Sr3Al4O9 (space group P-1, #2); DFT-r2SCAN (remark: without LO-TO splitting); highest Γ-point phonon frequency: 882 cm^-1
Y5Fe2Ag2 (space group Cmce, #64); DFT-r2SCAN; iron electric field gradient (V_zz): 2.70 ×10²¹ V/m²; asymmetry parameter of the electric field gradient at Fe: 0.58; silver electric field gradient (V_zz): -6.75 ×10²¹ V/m²; asymmetry parameter of the electric field gradient at Ag: 0.81